TiGe2 [P21/m] | DFT (PBEsol) | conventional cell volume (Z = 2): 94.15 Å³
η-AuSn4 [Ccce] | SCAN | volume of the conventional unit cell (Z = 4): 501.8 Å³ | volume per atom: 25.09 Å³
ZrWGeSi3 [Amm2] | DFT (PBEsol) | unit cell volume: 180.7 Å³ | number of atoms in the cell: 12
NaAlSnTe3Se [P1] | DFT-LDA | unit cell volume: 227.5 Å³ | number of atoms in the cell: 7